Q: What does r2SCAN+rVV10 give for TmCuZnS₃ in R3m?
A: The unit cell volume (hexagonal axes) is 696.2 Å³ and the number of atoms in the cell is 36.

Q: What does r2SCAN+D3(BJ)-ATM give for chalcopyrite CGSe?
A: The unit cell volume (Z = 4) is 344.8 Å³.

Task: estimate the SevenNet-0 (machine-learned potential) result for Mn₆InZnN₂ in P4/mmm.
Answer: unit cell volume 116.3 Å³ and number of formula units Z 1

Q: What does DFT-PBE give for Ti₂CSi in R-3m?
A: The unit cell volume (hexagonal axes, 12 atoms) is 157.6 Å³.

Task: estimate the DFT-r2SCAN result for TlHBr2 in I4/mcm.
Answer: cell volume (16 atoms) 449.6 Å³ and volume per atom 28.10 Å³

Task: estimate the r2SCAN+rVV10 result for HfSSe in P6₃mc.
Answer: volume of the unit cell (6 atoms) 144.0 Å³

Q: What does rigid-ion Morse (force field) give for SrSc₂SnO₆ in R32?
A: The conventional cell volume (hexagonal axes) is 384.1 Å³, the number of formula units Z is 3 and the volume per atom is 12.80 Å³.

Q: What does DFT-r2SCAN give for Al2V4O13 in C2/m?
A: The conventional cell volume is 852.0 Å³ and the number of formula units Z is 4.

Q: What does revTPSS give for ordered Si₀.₅Ge₀.₅ in P3m1?
A: The unit-cell volume is 215.2 Å³ and the number of atoms in the cell is 10.

Task: estimate the r2SCAN+D4 result for orpiment (arsenious sulfide).
Answer: unit cell volume (20 atoms) 479.2 Å³ and volume per atom 23.96 Å³

Q: What does DFT-r2SCAN give for Fe3Co4Si in Im-3m?
A: The volume of the unit cell (16 atoms) is 180.0 Å³.

Task: estimate the DFT-PBE result for GeSi₂N₄ in Cc.
Answer: unit cell volume (Z = 4) 292.6 Å³ and volume per atom 10.45 Å³

Q: What does PET-OMAD-S (machine-learned potential) give for Li₂IrGa in F-43m?
A: The unit cell volume (16 atoms) is 207.1 Å³ and the volume per atom is 12.94 Å³.

Q: What does DFT-r2SCAN give for TaSe₄ in Cccm?
A: The conventional cell volume is 531.8 Å³ and the number of formula units Z is 4.

Q: What does PET-OMat-S (machine-learned potential) give for FePt₃B₂ in Fmm2?
A: The cell volume (Z = 4) is 284.3 Å³.

Q: What does DFT-r2SCAN give for Zn₂AlNS₂ in Cmc2₁?
A: The unit cell volume is 386.8 Å³ and the number of formula units Z is 4.

Task: estimate the r2SCAN+U+rVV10 result for Cu₅NiCl₁₂ in C2/m.
Answer: unit cell volume (Z = 2) 747.0 Å³

Q: What does DFT-PBEsol give for InAl₇N₈ in Cm?
A: The cell volume V is 352.6 Å³, the number of formula units Z is 2 and the volume per atom is 11.02 Å³.

Task: estimate the DFT-PBEsol result for α-silver gallate in R-3m.
Answer: volume of the conventional unit cell (hexagonal axes, Z = 3) 143.3 Å³

Task: estimate the DFT-r2SCAN result for Sr₅Sb₂OTe in P4/mmm.
Answer: conventional cell volume 293.8 Å³ and number of formula units Z 1

Task: estimate the PET-MAD-S 1.6 (machine-learned potential) result for SrLaPdIn in F-43m.
Answer: unit-cell volume (16 atoms) 451.7 Å³

Q: What does r2SCAN+rVV10 give for MnGe2Se4 in R-3m?
A: The conventional cell volume (hexagonal axes, 21 atoms) is 457.8 Å³ and the volume per atom is 21.80 Å³.

Q: What does DFT-PBEsol give for ordered GeS₀.₄Se₀.₆ in I4/mmm?
A: The conventional cell volume is 410.8 Å³, the number of atoms in the cell is 20 and the volume per atom is 20.54 Å³.

Task: estimate the DFT-r2SCAN result for NaCl-type scandium monoantimonide.
Answer: volume of the conventional unit cell 204.3 Å³, number of atoms in the cell 8 and volume per atom 25.54 Å³